DFT results

DFT-PBEsol run on Ni3AgAl4 (Cmmm) finished: unit cell volume = 203.5 Å³, number of atoms in the cell = 16
r2SCAN+rVV10 run on wurtzite-stannite Cu2MgSiS4 finished: unit cell volume = 294.2 Å³, number of atoms in the cell = 16
DFT-r2SCAN run on LiCaN (P42/mmc) finished: unit cell volume = 91.80 Å³, number of atoms in the cell = 6, volume per atom = 15.30 Å³
DFT (LDA) run on Ta3TiC4 (Pmmm) finished: unit cell volume = 84.61 Å³, number of atoms in the cell = 8
DFT-PBEsol run on Li2CdSnTe2Se2 (Fmm2) finished: unit cell volume (32 atoms) = 912.4 Å³, volume per atom = 28.51 Å³
DFT-r2SCAN run on Cd2Sn2SbP3 (C2) finished: unit cell volume = 441.9 Å³, number of formula units Z = 2, volume per atom = 27.62 Å³
DFT-r2SCAN run on Ru2MnSn (P4/mmm) finished: unit cell volume (4 atoms) = 59.96 Å³
DFT-r2SCAN run on Mg5ZnS2Se2Te2 (P1) finished: unit cell volume (12 atoms) = 318.6 Å³
DFT-r2SCAN run on NaZnAs (P4/nmm) finished: unit cell volume = 121.2 Å³, number of atoms in the cell = 6, volume per atom = 20.20 Å³
DFT (LDA) run on CdO (P63/mmc) finished: unit cell volume = 58.67 Å³, number of atoms in the cell = 4
SevenNet-0+D3(BJ) (machine-learned potential) run on CdZnO2 (P3m1) finished: unit cell volume = 114.3 Å³, number of formula units Z = 2
DFT-r2SCAN run on CsTlTaSI5 (Imm2) finished: unit cell volume = 744.0 Å³, number of atoms in the cell = 18
r2SCAN+rVV10 run on Th4AlAs3 (P2/c) finished: unit cell volume (16 atoms) = 443.4 Å³
DFT-PBE run on CuBC (P-6m2) finished: unit cell volume (Z = 1) = 25.70 Å³
PET-MAD-S 1.6+D3(BJ) (machine-learned potential) run on CaAg2SiS4 (I222) finished: unit cell volume (Z = 2) = 331.0 Å³
vdW-DF2 run on Al2B3N3As2 (R3m) finished: unit cell volume (hexagonal axes, Z = 3) = 367.2 Å³
SevenNet-0 (machine-learned potential) run on SrPb3 (Pm-3m) finished: unit cell volume (Z = 1) = 128.1 Å³
DFT-r2SCAN run on Hf2Pd9Cu (P4/mmm) finished: unit cell volume = 183.7 Å³, number of formula units Z = 1
DFT-r2SCAN run on Ta2Cr4Zn3N3 (C2/c) finished: unit cell volume (48 atoms) = 556.3 Å³
DFT-HSE06 run on CuGaS2 (R-3m) finished: unit cell volume (hexagonal axes) = 233.3 Å³, number of formula units Z = 3
rVV10 run on InSiTe3 (C2/m) finished: unit cell volume = 654.5 Å³, number of atoms in the cell = 20
SevenNet-0 (machine-learned potential) run on MgIn3Ga2O8 (Imm2) finished: unit cell volume = 359.4 Å³, number of formula units Z = 2
DFT-r2SCAN run on Na2Li2PbO4 (C2/m) finished: unit cell volume (18 atoms) = 226.3 Å³
PET-MAD-S 1.6 (machine-learned potential) run on SnGe4SeTe4 (I4/mmm) finished: unit cell volume = 537.1 Å³, number of formula units Z = 2, volume per atom = 26.85 Å³